DFT results

| formula | space group | case | method | result |
|---|---|---|---|---|
| titanium vanadium nitride TiV₅N₃ | Cm | start: r²SCAN | G0W0@r2SCAN | lifetime of electrons at 2 eV by G0W0 4.3 fs; inelastic mean free path of electrons at 2 eV by G0W0 0.6 nm; lifetime of holes at 2 eV by G0W0 5.2 fs; inelastic mean free path of holes at 2 eV by G0W0 1.0 nm; inelastic mean free path of electrons at 5 eV by G0W0 0.2 nm |
| ordered Ta₀.₇₅Nb₀.₂₅C | Pm-3m | - | G0W0@r2SCAN | lifetime of electrons at 2 eV by G0W0 9.9 fs; inelastic mean free path of electrons at 2 eV by G0W0 5.8 nm; inelastic mean free path of electrons at 5 eV by G0W0 2.6 nm; lifetime of holes at 2 eV by G0W0 13.4 fs; inelastic mean free path of holes at 2 eV by G0W0 8.9 nm |
| beta1-Cu3Al | Fm-3m | - | G0W0@r2SCAN | lifetime of electrons at 2 eV by G0W0 18.9 fs; inelastic mean free path of electrons at 2 eV by G0W0 22.0 nm; inelastic mean free path of electrons at 5 eV by G0W0 4.9 nm; lifetime of holes at 2 eV by G0W0 21.2 fs; inelastic mean free path of holes at 2 eV by G0W0 8.7 nm |
| MgTi3N4 | Pm-3m | - | G0W0@r2SCAN | lifetime of electrons at 2 eV by G0W0 3.0 fs; inelastic mean free path of electrons at 2 eV by G0W0 0.6 nm; inelastic mean free path of electrons at 5 eV by G0W0 0.5 nm; lifetime of holes at 2 eV by G0W0 9.2 fs; inelastic mean free path of holes at 2 eV by G0W0 3.7 nm |
| Ni₃Cu₄Zn intermetallic | C2/m | - | G0W0@r2SCAN | lifetime of electrons at 2 eV by G0W0 6.9 fs; inelastic mean free path of electrons at 2 eV by G0W0 7.9 nm; inelastic mean free path of electrons at 5 eV by G0W0 1.8 nm; lifetime of holes at 2 eV by G0W0 2.8 fs; inelastic mean free path of holes at 2 eV by G0W0 0.3 nm |
| Li₃Ag intermetallic | Pmmn | - | G0W0@r2SCAN | lifetime of electrons at 2 eV by G0W0 3.5 fs; inelastic mean free path of electrons at 2 eV by G0W0 3.0 nm; inelastic mean free path of electrons at 5 eV by G0W0 0.9 nm; lifetime of holes at 2 eV by G0W0 2.8 fs; inelastic mean free path of holes at 2 eV by G0W0 1.4 nm |
| A15 Mo₃Ga | - | - | G0W0@r2SCAN | lifetime of electrons at 2 eV by G0W0 10.3 fs; inelastic mean free path of electrons at 2 eV by G0W0 4.0 nm; inelastic mean free path of electrons at 5 eV by G0W0 1.2 nm; lifetime of holes at 2 eV by G0W0 11.7 fs; inelastic mean free path of holes at 2 eV by G0W0 3.8 nm |
| Po₃Te₂ | R-3m | start: r²SCAN | G0W0@r2SCAN | lifetime of electrons at 2 eV by G0W0 4.6 fs; inelastic mean free path of electrons at 2 eV by G0W0 5.0 nm; lifetime of holes at 2 eV by G0W0 6.2 fs; inelastic mean free path of holes at 2 eV by G0W0 8.5 nm; inelastic mean free path of electrons at 5 eV by G0W0 6.0 nm |
| copper beryllium silicide Cu₁₂Be₃Si₄ | I-43d | start: r²SCAN | G0W0@r2SCAN | lifetime of electrons at 2 eV by G0W0 19.3 fs; inelastic mean free path of electrons at 2 eV by G0W0 9.6 nm; lifetime of holes at 2 eV by G0W0 18.0 fs; inelastic mean free path of holes at 2 eV by G0W0 4.5 nm; inelastic mean free path of electrons at 5 eV by G0W0 1.6 nm |